| formula | space group | case | theory | remark | work function [eV] |
|---|---|---|---|---|---|
| ScPtGa | Pnma | (010) face, 8.7 Å thick film | MVS | - | 4.4 |
| MgTi2Ir2 | P4/mbm | (101) face, 10.9 Å thick film | PBEsol | - | 3.9 |
| Zr4NbC5 | I4/mmm | (001) face, ZrC-terminated, with ZrC and NbC beneath | r²SCAN | - | 3.8 |
| LiCu2P2 | I4/mmm | (101) surface | r²SCAN | - | 3.7 |
| Ca5ZnIn4 | P4/mmm | (110) face, 8.0 Å thick film | LDA | doubtful: the cells may differ in a second way, such as a distortion that only some of them made, so their differences needn't come from the stated change | 3.0 |
| TiV7O12 | P1 | (100) face, O-terminated, with 2 O and TiV3 beneath | r²SCAN | - | 4.1 |
| V5C2 | C2/m | (131) surface | r²SCAN | - | 3.7 |
| Sc2ReRu | Fm-3m | (100) face | r²SCAN | - | 3.2 |
| SrMgGe3 | Cmcm | (001) face, 4.0 Å thick film | r²SCAN | - | 3.8 |
| YCoNi | Imma | (211) surface | r²SCAN | - | 3.4 |
| CsCl-type LaHg | Pm-3m | (100) surface, ending in half a plane of Hg over La | r²SCAN | - | 3.7 |
| MoCoP | Pnma | (100) face, 5.7 Å thick film | r²SCAN | - | 5.0 |
| Ru2Ir3Zn | P4/mmm | (110) face, 3.8 Å thick film | HSE06 | - | 5.2 |
| IrRhNi2Al4 | - | (11-20) film, about 8 Å thick ({110} on the underlying cubic axes) | HSE06 | - | 4.9 |
| Ru2AlSn | Fm-3m | (111) face, Ru-terminated, with Al beneath | r²SCAN | - | 4.4 |
| V3Mo2 | R-3m | (11-20) surface, 4.2 Å film | HSE06 | - | 4.5 |